Within LDA, t-hafnia is found to have a cell volume V of 63.14 Å³ and a number of formula units Z of 2.
Within r2SCAN, cubic Ba7Ca (space group Im-3m) is found to have a cell volume V of 987.7 Å³ and a number of formula units Z of 2.
Within r2SCAN, orthorhombic BaIn2 (space group Imma) is found to have a cell volume V (Z = 4) of 391.3 Å³ and a volume per atom of 32.61 Å³.
Within r2SCAN, tetragonal Ta5Mn3 (space group P4/mmm) is found to have a cell volume V of 121.2 Å³ and a number of atoms in the cell of 8.
Within PBE+U, rhombohedral Na2MnV3O8 (space group R3c) is found to have a cell volume V (hexagonal axes, Z = 6) of 1011 Å³ and a volume per atom of 12.04 Å³.
Within PBEsol, monoclinic Fe2CoNiB4 (space group Pm) is found to have a cell volume V (Z = 2) of 122.5 Å³.
trigonal Sn2TiS2Se4 (space group P3m1) was studied in PET-OMAD-S+D3(BJ) (machine-learned potential), where its cell volume V equals 193.9 Å³ and its number of atoms in the cell equals 9.
Within r2SCAN, orthorhombic Be2ZnF6 (space group C222) is found to have a cell volume V (Z = 2) of 267.3 Å³.
Within r2SCAN+rVV10, BaMo3Te3 (space group P63/m) is found to have a cell volume V (Z = 2) of 363.2 Å³.
Within r2SCAN, hexagonal CaRh3GaSi (space group P-6m2) is found to have a cell volume V of 99.72 Å³, a number of formula units Z of 1 and a volume per atom of 16.62 Å³.
Within SevenNet-l3i5 (machine-learned potential), hexagonal RhCo7 (space group P-6m2) is found to have a cell volume V of 90.47 Å³, a number of atoms in the cell of 8 and a volume per atom of 11.31 Å³.
Within r2SCAN, BaAu3Ga2 (space group P6/mmm) is found to have a cell volume V of 130.6 Å³ and a number of formula units Z of 1.
Within HSE06+D3(BJ), hexagonal niobium disulphide (space group P63/mmc) is found to have a cell volume V (12 atoms) of 211.6 Å³.
tetragonal TiTa4W5 (space group P4/mmm) was studied in PET-OMAD-S (machine-learned potential), where its cell volume V equals 163.3 Å³, its number of formula units Z equals 1 and its volume per atom equals 16.33 Å³.
monoclinic RbNbP2O8 (space group C2/m) was studied in HSE06, where its cell volume V equals 392.0 Å³, its number of atoms in the cell equals 24 and its volume per atom equals 16.33 Å³.
tetragonal Nb5B2Sb (space group I4/mcm) was studied in r2SCAN, where its cell volume V equals 489.6 Å³ and its number of atoms in the cell equals 32.
Within r2SCAN+D3(BJ), hexagonal VW3Se6Te2 (space group P-6m2) is found to have a cell volume V (12 atoms) of 259.5 Å³.
Within EAM (force field), monoclinic TaTiMo10 (space group C2/m) is found to have a cell volume V (Z = 2) of 381.6 Å³ and a volume per atom of 15.90 Å³.
Within r2SCAN, tetragonal YNiRuIrPdZn (space group P4/nmm) is found to have a cell volume V of 194.2 Å³, a number of atoms in the cell of 12 and a volume per atom of 16.18 Å³.
LaNi4Sn2 (space group I4/mcm) was studied in r2SCAN, where its cell volume V (28 atoms) equals 468.7 Å³.
Within OFR2, tetragonal magnesium boron nitride (space group P4/mmm) is found to have a cell volume V (Z = 1) of 73.95 Å³.
Within PBE+D3, B2 CdAg is found to have a cell volume V of 38.81 Å³, a number of formula units Z of 1 and a volume per atom of 19.41 Å³.
Within PET-MAD-S 1.6 (machine-learned potential), Sc3InN4 (space group I4/mmm) is found to have a cell volume V (16 atoms) of 186.6 Å³.
orthorhombic silicon carbide (space group Aem2) was studied in HSE06, where its cell volume V (120 atoms) equals 1248 Å³.
bismuthinite (bismuth(III) sulfide) was studied in HSE06, where its cell volume V (20 atoms) equals 526.4 Å³.
orthorhombic iron monoboride (space group Cmcm) was studied in vdW-DF2, where its cell volume V (Z = 4) equals 67.14 Å³.
Within r2SCAN+rVV10, rhombohedral NaTl2AsI6 (space group R3) is found to have a cell volume V (hexagonal axes, 30 atoms) of 1156 Å³.
Within PET-MAD-S 1.6 (machine-learned potential), monoclinic Sr2AgMg (space group P21/m) is found to have a cell volume V (8 atoms) of 281.4 Å³.
Within PET-MAD-S 1.6 (machine-learned potential), monoclinic BaIn2P2 (space group C2/m) is found to have a cell volume V (10 atoms) of 280.9 Å³.
rhombohedral H6O2ICl (space group R3m) was studied in rVV10, where its cell volume V (hexagonal axes, Z = 3) equals 413.4 Å³.
trigonal Y2Sc2C (space group P-3m1) was studied in r2SCAN, where its cell volume V equals 118.6 Å³ and its number of formula units Z equals 1.
Y4SnSbS2 (space group P2/m) was studied in LDA, where its cell volume V equals 190.6 Å³ and its number of atoms in the cell equals 8.